compound & space group & functional & total magnetic moment [μB/formula unit] \\
\hline
tetragonal Y₇InN₇ & #123 & DFT-PBEsol & 0.00 \\